DFT results

WC run on TiWNiCu in P4mm, substitutional zirconium on the titanium site, Zr doping level: 25% finished: spin polarisation of the electronic states near the Fermi level = 0.95 %
r2SCAN meta-GGA run on Ni3Ti-type TiPd₃, substitutional gadolinium on the titanium site (site 2 of 2), 1-in-12 replacement finished: spin polarisation of the electronic states near the Fermi level = -0.45 %, total magnetic moment per cell = 7 μB, maximum site-projected spin moment = 7.045 μB
r2SCAN meta-GGA run on Co₂FeSi in Fm3̄m (remark: doubtful) finished: spin polarisation of the electronic states near the Fermi level = 58.03 %
optB88-vdW run on Nb2ReS4Se2 in P3m1 (remark: doubtful) finished: spin polarisation of the electronic states near the Fermi level = 3.05 %